DFT results

Task: estimate the r2SCAN+rVV10 result for monoclinic ordered Ba0.5Sr0.5As2 (Pm).
Answer: quadrupole coupling size (Sr) 10.7 MHz and highest NQR line (Sr) 1.67 MHz

Task: estimate the r2SCAN+rVV10 result for orthorhombic AlBa3S4Cl (Pnma).
Answer: quadrupole coupling size (Cl) 4.39 MHz and highest NQR line (Cl) 2.48 MHz

Q: What does r2SCAN+U give for trigonal NiSbAsO6 (P-31c)?
A: The quadrupole coupling size (Sb) is 95.4 MHz, the highest NQR line (Sb) is 28.6 MHz, the field gradient Vzz (As) is 2.05 ×10²¹ V/m², the field gradient's asymmetry (As) is 0.00, the quadrupole coupling size (As) is 15.4 MHz and the highest NQR line (As) is 7.71 MHz.

Q: What does DFT-r2SCAN give for orthorhombic Pt10LaBa (Pmmm)?
A: The quadrupole coupling size (La) is 68.7 MHz and the highest NQR line (La) is 14.7 MHz.

Q: What does DFT-r2SCAN give for tetragonal Ir5CoMg2B2 (P4/mbm)?
A: The quadrupole coupling size (Co) is 13.0 MHz, the highest NQR line (Co) is 2.80 MHz, the field gradient Vzz (B) is 0.39 ×10²¹ V/m², the quadrupole coupling size (B) is 0.386 MHz and the highest NQR line (B) is 0.193 MHz.

Q: What does DFT-r2SCAN give for orthorhombic SnIn2Pt2RuY3 (Amm2)?
A: The quadrupole coupling size (In) is 78.6 MHz, the highest NQR line (In) is 12.8 MHz, the field gradient Vzz (Sn) is -2.31 ×10²¹ V/m² and the field gradient's asymmetry (Sn) is 0.67.

Task: estimate the DFT-r2SCAN result for tetragonal AuPdCa4 (P4/mmm).
Answer: quadrupole coupling size (Pd) 5.75 MHz and highest NQR line (Pd) 1.73 MHz

Q: What does DFT-r2SCAN give for orthorhombic AlMg2LiS4 (Pmn2_1)?
A: The quadrupole coupling size (Mg) is 0.982 MHz, the highest NQR line (Mg) is 0.271 MHz, the field gradient Vzz (Al) is 0.111 ×10²¹ V/m², the field gradient's asymmetry (Al) is 0.04, the quadrupole coupling size (Al) is 0.392 MHz and the highest NQR line (Al) is 0.118 MHz.

Task: estimate the DFT-r2SCAN result for hexagonal Ni6BAs2 (P-62m).
Answer: quadrupole coupling size (As) 45.3 MHz and highest NQR line (As) 22.7 MHz

Task: estimate the DFT-r2SCAN result for tetragonal Al4Mo2Yb (I4/mmm).
Answer: quadrupole coupling size (Al) 10.9 MHz and highest NQR line (Al) 3.20 MHz

Q: What does DFT-r2SCAN give for BaMgCu2 (R-3m)?
A: The quadrupole coupling size (Mg) is 14.4 MHz, the highest NQR line (Mg) is 4.31 MHz, the field gradient Vzz (Cu) is 5.56 ×10²¹ V/m², the field gradient's asymmetry (Cu) is 0.00, the quadrupole coupling size (Cu) is 29.6 MHz and the highest NQR line (Cu) is 14.8 MHz.

Q: What does DFT-r2SCAN give for Sc2TiNbN4 (P2/m)?
A: The quadrupole coupling size (Nb) is 14.6 MHz and the highest NQR line (Nb) is 2.27 MHz.

Q: What does DFT-r2SCAN give for orthorhombic ordered Ta0.5Nb0.5P (Imm2)?
A: The quadrupole coupling size (Nb) is 14.9 MHz and the highest NQR line (Nb) is 2.46 MHz.

Task: estimate the DFT-r2SCAN result for orthorhombic AgLa2Ca (Immm).
Answer: quadrupole coupling size (La) 92.5 MHz, highest NQR line (La) 19.7 MHz, field gradient Vzz (Ag) -5.05 ×10²¹ V/m² and field gradient's asymmetry (Ag) 0.04

Q: What does r2SCAN+rVV10 give for monoclinic C6N2Se2S2Cl2 (P2_1/c)?
A: The quadrupole coupling size (Cl) is 70.2 MHz and the highest NQR line (Cl) is 35.2 MHz.

Q: What does DFT-r2SCAN give for orthorhombic Co2CaAsN (Cmcm)?
A: The quadrupole coupling size (Co) is 32.5 MHz, the highest NQR line (Co) is 6.97 MHz, the field gradient Vzz (As) is -0.85 ×10²¹ V/m², the field gradient's asymmetry (As) is 0.86, the quadrupole coupling size (As) is 6.43 MHz and the highest NQR line (As) is 3.59 MHz.

Task: estimate the r2SCAN+U result for rhombohedral NiCaO3 (R-3c).
Answer: quadrupole coupling size (Ni) 3.68 MHz, highest NQR line (Ni) 1.84 MHz, field gradient Vzz (O) 15.6 ×10²¹ V/m², field gradient's asymmetry (O) 0.24, quadrupole coupling size (O) 9.68 MHz and highest NQR line (O) 2.87 MHz

Task: estimate the r2SCAN+U+rVV10 result for monoclinic VZnCl4 (P2/m).
Answer: quadrupole coupling size (V) 0.405 MHz and highest NQR line (V) 0.086 MHz

Q: What does r2SCAN+rVV10 give for triclinic TcNaCl4 (P-1)?
A: The quadrupole coupling size (Tc) is 71.5 MHz and the highest NQR line (Tc) is 11.9 MHz.

Q: What does r2SCAN+rVV10 give for monoclinic C5H12ClNO (P2_1/c)?
A: The quadrupole coupling size (N) is 4.63 MHz, the highest NQR line (N) is 3.68 MHz, the field gradient Vzz (Cl) is 32.5 ×10²¹ V/m², the field gradient's asymmetry (Cl) is 0.01, the quadrupole coupling size (Cl) is 64.2 MHz and the highest NQR line (Cl) is 32.1 MHz.

Task: estimate the DFT-r2SCAN result for orthorhombic GaV6Ti (Amm2).
Answer: quadrupole coupling size (Ga) 11.0 MHz and highest NQR line (Ga) 5.49 MHz

Q: What does DFT-r2SCAN give for tetragonal Ga2CuIr2 (P4/mbm)?
A: The quadrupole coupling size (Ga) is 25.1 MHz and the highest NQR line (Ga) is 13.7 MHz.

Task: estimate the DFT-r2SCAN result for tetragonal ScNiSr2PO3 (P4/nmm).
Answer: quadrupole coupling size (Sc) 34.1 MHz, highest NQR line (Sc) 7.31 MHz, field gradient Vzz (P) 0.45 ×10²¹ V/m² and field gradient's asymmetry (P) 0.00

Q: What does r2SCAN+rVV10 give for K3Sc2CrSe6 (C2/m)?
A: The quadrupole coupling size (Cr) is 1.21 MHz and the highest NQR line (Cr) is 0.621 MHz.

Q: What does DFT-r2SCAN give for tetragonal PdZr4Mg (P4/mmm)?
A: The quadrupole coupling size (Pd) is 116 MHz and the highest NQR line (Pd) is 34.9 MHz.

Q: What does DFT-r2SCAN give for SrAuScS3 (P21/m)?
A: The quadrupole coupling size (Sc) is 6.68 MHz and the highest NQR line (Sc) is 1.31 MHz.

Task: estimate the DFT-r2SCAN result for tetragonal InZn7La2 (P-4m2).
Answer: quadrupole coupling size (In) 171 MHz and highest NQR line (In) 28.5 MHz

Task: estimate the DFT-r2SCAN result for CsZnAlF6 (Imma).
Answer: quadrupole coupling size (Zn) 10.3 MHz, highest NQR line (Zn) 3.06 MHz, field gradient Vzz (Al) 1.43 ×10²¹ V/m², field gradient's asymmetry (Al) 0.03, quadrupole coupling size (Al) 5.05 MHz and highest NQR line (Al) 1.52 MHz

Task: estimate the DFT-r2SCAN result for tetragonal Ga4InAg3La2 (P-4m2).
Answer: quadrupole coupling size (In) 131 MHz and highest NQR line (In) 21.8 MHz

Task: estimate the DFT-r2SCAN result for orthorhombic rubidium metatitanate (Rb2TiO3) (Cmcm).
Answer: quadrupole coupling size (Ti) 11.0 MHz and highest NQR line (Ti) 2.21 MHz

Task: estimate the r2SCAN+rVV10 result for rhombohedral HfBaSb2 (R-3m).
Answer: quadrupole coupling size (Hf) 387 MHz, highest NQR line (Hf) 83.0 MHz, field gradient Vzz (Sb) -2.72 ×10²¹ V/m², field gradient's asymmetry (Sb) 0.00, quadrupole coupling size (Sb) 35.7 MHz and highest NQR line (Sb) 10.7 MHz

Task: estimate the DFT-r2SCAN result for tetragonal GaRh2CaSi (P4/nmm).
Answer: quadrupole coupling size (Ga) 8.31 MHz, highest NQR line (Ga) 4.16 MHz, field gradient Vzz (Si) -2.43 ×10²¹ V/m² and field gradient's asymmetry (Si) 0.00